Calculated properties

| Formula | Space group | System | Theory | Remark | Result |
|---|---|---|---|---|---|
| cristobalite-type germanium dioxide | P41212, #92 | - | DFT-r2SCAN | - | lowest optical phonon at the zone centre (negative if imaginary) 71.53 cm⁻¹ |
| rhombohedral K2NiPt3O6 | R-3m, #166 | - | r²SCAN+U | - | sizes of spin moments (with spin-orbit coupling, Ni) 1.68 μB; sizes of spin moments (with spin-orbit coupling, Pt) 0.29 μB; net spin moment (with spin-orbit coupling) 3.59 μB per formula unit |
| triclinic La6OsI10(001) surface | P-1, #2 | I termination above I and I | r²SCAN+rVV10 | - | surface energy 0.17 J/m² |
| hexagonal SrCu6Si4 | P-6m2, #187 | - | DFT-r2SCAN | - | resistivity times mean free path along worst axis 16.8 ×10⁻¹⁶ Ω m² |
| monoclinic CuNiHfO4 | P2/c, #13 | - | r²SCAN+U | - | largest atomic moment 1.65 μB; magnetisation 0.00 T; lead of parallel spins over the best other order -90 meV per magnetic atom |
| trigonal V6CO2 | P-31m, #162 | - | DFT-r2SCAN | - | resistivity at 300 K 71.8 μΩ cm |
| Mn3Cr3Se8 | R-3m | - | DFT-HSE06 | - | computed gap of one spin 2.95 eV |
| hexagonal ordered Ba0.5Sr0.5InSn | P63/mmc, #194 | - | DFT-r2SCAN | - | unscreened plasma energy of free electrons 2.13 eV; least unscreened plasma energy over polarisations 1.75 eV; lowest plasmon 10.87 eV; interband onset 0.48 eV; sunlight absorbed by an opaque piece 49 %; daylight through a 10 nm film 20 % |
| tetragonal KGa3 | I-4m2, #119 | - | DFT-r2SCAN | without LO-TO splitting | top optical phonon 284 cm⁻¹ |
| tetragonal ordered Mg0.4Zn0.6S0.8Se0.2 | I-4m2, #119 | - | DFT-PBEsol | - | volume 21.1 Å³ per atom |
| triclinic niobium pentabromide | P-1, #2 | - | r²SCAN+rVV10 shifted to the HSE06 gap | - | refractive index at long wavelengths 2.39; electronic permittivity 5.73; refractive index at 589 nm 2.77; birefringence at long wavelengths 0.251; birefringence at 589 nm 0.473; onset of direct absorption at 1 per μm 2.54 eV |
| monoclinic Hf3O3N2(010) surface | Cm, #8 | Hf3O3N2 termination above Hf3O3N2, from the bulk band edges | DFT-HSE06 | - | surface electron affinity 1.51 eV |